First-principles data

1. barium ditelluride (BaTe2) [#12]: r2SCAN+rVV10 elastic constant (C46) -0.4 GPa
2. Ba3WO6 [P-1]: r²SCAN elastic constant (C11) 133 GPa, elastic constant (C12) 62.6 GPa, elastic constant (C13) 75.9 GPa, elastic constant (C22) 110 GPa, elastic constant (C23) 55.8 GPa, elastic constant (C33) 148 GPa
3. Cs2PdI2Cl4 [#139]: r2SCAN+rVV10 elastic constant (C11) 30.7 GPa, elastic constant (C12) 19.3 GPa, elastic constant (C13) 5.7 GPa, elastic constant (C33) 58.7 GPa, elastic constant (C44) 7.3 GPa, elastic constant (C66) 18.2 GPa
4. Sr2Al [#12]: r²SCAN elastic constant (C46) -3.1 GPa
5. Sr6NiRh [#12]: r2SCAN+rVV10 elastic constant (C11) 38.6 GPa, elastic constant (C12) 8.7 GPa, elastic constant (C13) 12.4 GPa, elastic constant (C22) 26.4 GPa, elastic constant (C23) 8.3 GPa, elastic constant (C33) 35.7 GPa
6. La3Mo2N6 [#139]: r²SCAN (remark: elastically unstable) elastic constant (C11) 185 GPa, elastic constant (C12) 285 GPa, elastic constant (C13) 99.6 GPa, elastic constant (C33) 274 GPa, elastic constant (C44) 68.9 GPa, elastic constant (C66) 116 GPa
7. YBiFe6(BO3)8 [#3]: r2SCAN+U elastic constant (C11) 332 GPa, elastic constant (C12) 150 GPa, elastic constant (C13) 115 GPa, elastic constant (C22) 338 GPa, elastic constant (C23) 141 GPa, elastic constant (C33) 210 GPa
8. hexagonal MnNiGe [P63/mmc]: r²SCAN elastic constant (C11) 267 GPa, elastic constant (C12) 123 GPa, elastic constant (C13) 77.0 GPa, elastic constant (C33) 186 GPa, elastic constant (C44) 59.1 GPa
9. MnV5(PO4)6 [#1]: r2SCAN+U elastic constant (C44) 52.9 GPa, elastic constant (C55) 51.6 GPa, elastic constant (C66) 40.3 GPa, elastic constant (C14) 4.1 GPa, elastic constant (C15) -21.0 GPa, elastic constant (C16) -11.5 GPa
10. Ca4Au5Si2 [#10]: r²SCAN elastic constant (C11) 98.9 GPa, elastic constant (C12) 47.1 GPa, elastic constant (C13) 55.4 GPa, elastic constant (C22) 79.9 GPa, elastic constant (C23) 49.1 GPa, elastic constant (C33) 122 GPa
11. ordered GeSe0.5S0.5 [#11]: r2SCAN+rVV10 elastic constant (C11) 39.9 GPa, elastic constant (C12) 36.7 GPa, elastic constant (C13) 9.1 GPa, elastic constant (C22) 97.3 GPa, elastic constant (C23) 14.1 GPa, elastic constant (C33) 47.8 GPa
12. Sc2CuAu3 [P4mm]: r²SCAN elastic constant (C11) 159 GPa, elastic constant (C12) 112 GPa, elastic constant (C13) 93.1 GPa, elastic constant (C33) 235 GPa, elastic constant (C44) 51.1 GPa, elastic constant (C66) 92.7 GPa
13. Zn(NH3)2Se4 [P21]: r2SCAN+rVV10 elastic constant (C11) 30.8 GPa, elastic constant (C12) 11.9 GPa, elastic constant (C13) 10.9 GPa, elastic constant (C22) 35.8 GPa, elastic constant (C23) 11.4 GPa, elastic constant (C33) 35.8 GPa
14. Ti2NiSi2 [#12]: r²SCAN elastic constant (C11) 235 GPa, elastic constant (C12) 151 GPa, elastic constant (C13) 126 GPa, elastic constant (C22) 239 GPa, elastic constant (C23) 123 GPa, elastic constant (C33) 270 GPa
15. Sr4PdZn3 [#25]: r²SCAN elastic constant (C44) 17.3 GPa, elastic constant (C55) 17.2 GPa, elastic constant (C66) 16.5 GPa
16. Sr4SbAsO [#107]: r2SCAN+rVV10 elastic constant (C11) 98.2 GPa, elastic constant (C12) 24.9 GPa, elastic constant (C13) 25.3 GPa, elastic constant (C33) 76.6 GPa, elastic constant (C44) 28.9 GPa, elastic constant (C66) 34.8 GPa
17. V2Pd3Pt [#25]: r²SCAN elastic constant (C44) 120 GPa, elastic constant (C55) 50.6 GPa, elastic constant (C66) 122 GPa
18. Sr2Ag4ZnAl3 [#115]: r²SCAN elastic constant (C11) 103 GPa, elastic constant (C12) 24.1 GPa, elastic constant (C13) 57.4 GPa, elastic constant (C33) 74.3 GPa, elastic constant (C44) 23.1 GPa, elastic constant (C66) 12.5 GPa
19. Sc4SiN3 [#194]: r²SCAN elastic constant (C11) 330 GPa, elastic constant (C12) 82.3 GPa, elastic constant (C13) 80.4 GPa, elastic constant (C33) 337 GPa, elastic constant (C44) 125 GPa
20. Y2Ir2Sn [Immm]: r²SCAN elastic constant (C11) 216 GPa, elastic constant (C12) 112 GPa, elastic constant (C13) 96.9 GPa, elastic constant (C22) 253 GPa, elastic constant (C23) 59.8 GPa, elastic constant (C33) 174 GPa
21. Sc8CoCu2 [#12]: r²SCAN elastic constant (C46) 1.4 GPa
22. Y5Co [#12]: r²SCAN elastic constant (C44) 30.6 GPa, elastic constant (C55) 26.3 GPa, elastic constant (C66) 26.9 GPa, elastic constant (C15) 0.5 GPa, elastic constant (C25) -6.4 GPa, elastic constant (C35) 11.3 GPa
23. Y2CoGa [#11]: r²SCAN elastic constant (C44) 38.6 GPa, elastic constant (C55) 26.4 GPa, elastic constant (C66) 21.9 GPa, elastic constant (C15) 4.7 GPa, elastic constant (C25) 3.3 GPa, elastic constant (C35) -11.9 GPa
24. TiPdAuZn [F-43m]: r²SCAN elastic constant (C11) 170 GPa, elastic constant (C12) 155 GPa, elastic constant (C44) 60.4 GPa